Simulation summary

Formula	Space group	Functional	Result
rhombohedral Ge9C	R3m	GFN1-xTB (tight binding)	unit cell volume (hexagonal axes) 661.5 Å³; number of atoms in the cell 30
orthorhombic PdCl2	Pnnm	HSE06 hybrid DFT	unit cell volume (6 atoms) 190.9 Å³; volume per atom 31.82 Å³